## indium vanadium fluoride InVF6 (space group R-3)
r²SCAN+U results
net moment: 0.25 μB/atom

## Ru4IrCoSi2 (space group P-4m2), on the lattice of Fe4IrCoSi2
LDA results
net moment: 0.22 μB/atom

## CaB6O4N4 (space group Pbcn)
HSE06 results
net moment: 0.00 μB/atom

## CrTi2O5 (space group C2/c)
HSE06 results
net moment: 0.25 μB/atom

## potassium cerium yttrium oxide K3Ce2YO6 (space group C2/m)
r²SCAN+U results
net moment: 0.00 μB/atom

## intermetallic Sc2Co2In (space group Cmmm)
r2SCAN results
net moment: 0.36 μB/atom

## BaAgCr2O8 (space group P-1)
r2SCAN results
net moment: 0.00 μB/atom

## MnLa4OSe6 (space group P63mc)
r2SCAN results
net moment: 0.00 μB/atom

## Na2USnS4 (space group P2/m)
r2SCAN results
net moment: 0.00 μB/atom

## yttrium iron antimonide Y6Fe2Sb (space group Immm)
r2SCAN results
net moment: 0.20 μB/atom

## La3O4 (space group P-31m)
r2SCAN results
net moment: 0.00 μB/atom

## gold zirconium fluoride AuZrF6 (space group P-1)
r²SCAN+rVV10 results
net moment: 0.00 μB/atom

## manganese phosphide Mn3P2 (space group C2/m)
r²SCAN+rVV10 results
net moment: 0.00 μB/atom

## Tl2Ti2O5 (space group Pbam)
r2SCAN results
net moment: 0.00 μB/atom

## radium chromium neptunium oxide Ra2CrNpO6 (space group Fm-3m)
r²SCAN+U results
net moment: 0.00 μB/atom

## cesium potassium iron fluoride Cs2KFeF6 (space group Fm-3m)
r²SCAN+U results
net moment: 0.50 μB/atom

## SnFeSbO6 (space group P42nm)
r²SCAN+U results
net moment: 0.00 μB/atom

## MnGa2SO3 (space group P1)
PBEsol results
remark: not the ground state
net moment: 0.71 μB/atom

## La2CrNpS6 (space group P21/c)
r2SCAN results
net moment: 0.70 μB/atom

## intermetallic MnCo2Al3 (space group P4/mmm)
r2SCAN results
remark: doubtful: the cell isn't fully relaxed
net moment: 0.55 μB/atom

## lanthanum cobalt antimonide LaCoSb2 (space group P4/nmm)
r2SCAN results
net moment: 0.00 μB/atom

## lead europium iodide PbEuI4 (space group P2/m)
r²SCAN+rVV10 results
net moment: 1.17 μB/atom

## AlO(NO3) (space group F-43m)
r2SCAN results
net moment: 0.00 μB/atom

## molybdenum titanium vanadium selenide Mo2TiVSe8 (space group Pmm2)
r2SCAN results
net moment: 0.07 μB/atom

## Co6OF11 (space group P1)
r²SCAN+U results
net moment: 0.06 μB/atom

## Ga2GeS2 (space group P-3m1)
r²SCAN+D4 results
net moment: 0.00 μB/atom

## iron arsenide Fe2As (space group P4/nmm)
r²SCAN+D3 results
remark: in its own antiferromagnetic order
net moment: 0.00 μB/atom

## intermetallic NbSn2 (space group Fddd)
r2SCAN results
net moment: 0.00 μB/atom

## Ba2Fe11Ge2O22 (space group P-3m1)
r²SCAN+U results
net moment: 0.38 μB/atom

## Tl2MoSe4 (space group I-42m)
r2SCAN results
net moment: 0.00 μB/atom

## barium vanadium oxide BaV10O15 (space group Cmce)
r²SCAN+U results
net moment: 0.00 μB/atom

## Ag3Cl5F (space group P-1)
r²SCAN+rVV10 results
net moment: 0.00 μB/atom